Simulation summary

ScIrO4 (P21/c) | r2SCAN (remark: may be too low, without LO-TO splitting) | max. phonon frequency: 709 1/cm
Li2SrSiS4 (I-42m) | an estimate of Ce³⁺'s light (r2SCAN+U ΔSCF and a learned potential's force constants) | estimated ΔE_Stokes(Ce³⁺): 0.10 eV | estimated bandwidth of each component of the Ce³⁺ emission doublet at 300 K: 128 meV
chalcostibite CuSbS2, Ru_Sb center, 1 out of 8 | PBEsol+DMFT | maximum long-time d-shell magnetic moment in the paramagnetic phase: 0.237 Bohr magnetons | largest equal-time local magnetic moment of any d shell: 1.338 Bohr magnetons
Sc2Co7NiAl2 (P21), middle pair | HSE06 | density of states within about 0.4 eV of the Fermi energy: 0.321 states/eV per atom | spin polarization P close to the Fermi level: 1.38 % | M_tot per cell: 24.98 Bohr magnetons | largest local spin magnetic moment μ_spin: 1.990 Bohr magnetons
orthorhombic Ni2Si | optB86b-vdW | bulk modulus B: 200 GPa [lab value: bulk modulus 147 GPa (orthorhombic Pbnm, x-ray diffraction)]
GaAl3N4 (R3m) | PET-OMat-S (machine-learned potential) | Voigt–Reuss–Hill shear modulus: 119.4 GPa | polycrystalline Young's modulus (Hill): 294.8 GPa | elastic stiffness coefficient c11: 377.7 GPa | elastic stiffness coefficient c12: 105.2 GPa | elastic stiffness coefficient c13: 72.60 GPa | elastic stiffness coefficient c33: 410.4 GPa
LiBi3Si2O9 (P21/c) | r2SCAN | high-frequency dielectric constant ε_∞ (r2SCAN): 3.93
Cs24Pr7LuO24 (Cm), (110) surface | r2SCAN (remark: perhaps lowered by a distortion) | surface energy: 0.22 J/m²
Lu3Co2Zn (P4/mmm), same cell size and shape as Y3Co2Zn | PET-OMat-S (machine-learned potential) | Voigt–Reuss–Hill shear modulus: 25.94 GPa | polycrystalline Young's modulus (Hill): 67.35 GPa | elastic stiffness coefficient c11: 107.7 GPa | elastic stiffness coefficient c12: 38.81 GPa | elastic stiffness coefficient c13: 46.57 GPa | elastic stiffness coefficient c33: 53.53 GPa
NdCo3Ga2 (Cmmm) | r2SCAN | bulk modulus B: 110 GPa
V2Pd9Al (P4/mmm) | r2SCAN | maximum ρλ over the transport axes: 46.6 ×10⁻¹⁶ Ω m²
R-3m Sb(0001) on I4/mmm Ba4As2O(001) | r2SCAN+rVV10 (remark: this method failed a lab check: work of separation) | work of separation per unit area: 0.49 J/m²
Mn4CrSe8 (R-3m), Co substituting for Mn (site 1 of 2), 1 in 8 | r2SCAN | density of states within about 0.4 eV of the Fermi energy: 0.377 states/eV per atom | spin polarization P close to the Fermi level: 36.61 % | M_tot per cell: 32.26 Bohr magnetons | largest local spin magnetic moment μ_spin: 4.333 Bohr magnetons
BaMg9Ga2 (I41/amd) | r2SCAN | free-carrier plasma energy without interband screening: 3.04 eV | lowest bare plasma energy over all polarisations: 2.71 eV | energy of the lowest-lying plasmon: 10.82 eV | plasmonic quality factor −ε_1/ε_2 at 633 nm: 0.78 | α_s (opaque sample): 26 % | luminous transmittance T_lum for a 10 nm thin film: 17 %
YIn2PuSe4 (P2/m) | r2SCAN+rVV10 | nearest-neighbour Y–Se distance: 2.87 Å | nearest-neighbour Pu–Se distance: 2.92 Å | nearest-neighbour In–Se distance: 3.23 Å
melilite-type Eu2MnSi2O7 | r2SCAN+U | Mn quadrupolar coupling constant C_Q (absolute value): 26.7 MHz | highest Mn NQR frequency: 8.01 MHz | zz component of the Si electric-field-gradient tensor in its principal axis system: 3.58 ×10²¹ V/m² | electric field gradient asymmetry η at the silicon nucleus: 0.84
RuOsTe4 (P2/m) | r2SCAN | per-atom electron population of the occupied Te(5p) states: 4.0 | band center ε_5p − E_VBM of occupied Te states: -3.99 eV
HT-clinoenstatite MgSiO3, (010) slab, terminated by a half layer of O over Mg, from the bulk band edges | HSE06 | surface electron affinity (EA): 2.20 eV
Ga2GeO5 (Pnnm) | r2SCAN | rigidity modulus: 63 GPa | Young's modulus: 163 GPa
Nb2V3As2 (C2/m) | r2SCAN | C46: 12.9 GPa
YNiAl2 (Cmcm), (010) surface, no spin | r2SCAN | work function: 2.66 eV
Y3Ir2Si3 (Cmcm) | r2SCAN | imaginary part of the interband dielectric function at 0.5 eV: 25 | imaginary part of the interband dielectric function at 0.75 eV: 22 | imaginary part of the interband dielectric function at 1 eV: 23 | imaginary part of the interband dielectric function at 1.25 eV: 22 | imaginary part of the interband dielectric function at 1.5 eV: 20 | imaginary part of the interband dielectric function at 2 eV: 15
BaIn2Sn3 (C2/m) | r2SCAN | reflectance at 450 nm: 68 % | reflectance at 550 nm: 71 % | reflectance at 633 nm: 71 % | reflectance at 650 nm: 72 %
Gd3NbO7(100) [Cmcm]/CaCN2(01-12) [R-3m] | r2SCAN+rVV10 with HSE06 band edges (remark: 4f levels left out) | hole barrier from Gd3NbO7 into CaCN2: -0.94 eV | electron barrier from CaCN2 into Gd3NbO7: -1.54 eV